{"formula": "Y₄RhTe₂Se", "sg": "P2/m", "xc": "r2SCAN+rVV10", "Drude plasma frequency [eV]": 2.71, "root mean square (RMS) electron velocity on the Fermi surface [×10⁵ m/s]": 3.52, "ρ_0λ product [×10⁻¹⁶ Ω m²]": 24.8, "lowest plasma frequency ω_p [eV]": 2.42, "maximum plasma frequency [eV]": 2.86, "ρ_0λ along the best axis [×10⁻¹⁶ Ω m²]": 22.5}